Calculated properties

crystal & space group & system & method & remark & result \\
\hline
Pt$_{2}$Au$_{2}$Cu$_{3}$ (001) & P$\bar{1}$, triclinic & 12.3 Å thick film & hybrid DFT (HSE06) & - & N(E) within ~0.2 eV of E$_{F}$ 0.275 states/eV per atom \\
Ba2IrO4 & I41/acd & - & hybrid DFT (HSE06) & - & calculated single-spin-channel band gap 1.63 eV \\
PbFe3(CO3)4 & C2 & - & r2SCAN+U & - & volume magnetization μ$_{0M}$ 0.21 T \\
Sr$_{4}$BiO$_{7}$ & P2$_{1}$, monoclinic & - & DFT (r2SCAN) & - & ΔE$_{f}$ -2.35 eV per atom \\
cubic CuCl(110)/cubic SiGe(110), coincidence cell 2 & - & - & r2SCAN+rVV10 with dielectric-dependent hybrid r2SCAN band edges & this method missed its lab check & valence-band offset (CuCl minus SiGe) -1.15 eV; conduction-band offset (CuCl minus SiGe) 0.88 eV \\
rubidium hypophosphite (RbH$_{2}$PO$_{2}$) & Pnma, orthorhombic & (100) surface plane, outermost layer H, subsurface RbPO$_{2}$, from the bulk band edges & DFT (r2SCAN) & - & surface electron affinity χ 0.34 eV \\
Ba2MgBi2 & Cmc21 & -2.4% uniaxial strain along [010], other dimensions held & DFT (r2SCAN) & - & hole effective mass (harmonic mean over directions) 0.275 m_e; strain energy 3.874 meV per atom; uniaxial stress σ (positive in tension) -1.175 GPa \\
K3La(PO4)2 & P21/m & - & DFT (r2SCAN) & - & elastic tensor component C$_{11}$ 88.0 GPa; elastic tensor component C$_{12}$ 29.4 GPa; elastic tensor component C$_{13}$ 35.3 GPa; elastic tensor component C$_{22}$ 96.9 GPa; elastic tensor component C$_{23}$ 34.4 GPa; elastic tensor component C$_{33}$ 130 GPa \\